Simulation summary

Compound & Symmetry & Functional & Result \\
\hline
Gd2YNi3Al3 & Amm2 & r²SCAN & mean Bader charge on gadolinium atoms 1.32 e; mean Bader charge on yttrium atoms 1.55 e; mean Bader charge on nickel atoms -1.96 e; mean Bader charge on aluminum atoms 0.56 e \\
MnPuI6 & P-31m & r2SCAN+U+rVV10 & mean Bader charge on manganese atoms 1.19 e; mean Bader charge on plutonium atoms 1.81 e; mean Bader charge on iodine atoms -0.50 e \\
Cs2BiPuO6 & Fm-3m & r2SCAN+U & mean Bader charge on cesium atoms 0.85 e; mean Bader charge on bismuth atoms 2.01 e; mean Bader charge on plutonium atoms 2.72 e; mean Bader charge on oxygen atoms -1.07 e \\
Ti4RhPd & Cmmm & r²SCAN & mean Bader charge on rhodium atoms -1.66 e; mean Bader charge on palladium atoms -1.42 e \\
ThBC & P4122 & r²SCAN & mean Bader charge on thorium atoms 2.08 e; mean Bader charge on boron atoms 0.25 e; mean Bader charge on carbon atoms -2.32 e \\
Ba2CuZn3Ge4 & P-4m2 & r²SCAN & mean Bader charge on barium atoms 1.23 e; mean Bader charge on copper atoms -0.11 e; mean Bader charge on zinc atoms 0.07 e; mean Bader charge on germanium atoms -0.64 e \\
AuScTe2 & Amm2 & r2SCAN+rVV10 & mean Bader charge on gold atoms -0.46 e; mean Bader charge on scandium atoms 1.66 e; mean Bader charge on tellurium atoms -0.60 e \\
CuTe & C2/m & r²SCAN & mean Bader charge on copper atoms 0.19 e; mean Bader charge on tellurium atoms -0.19 e \\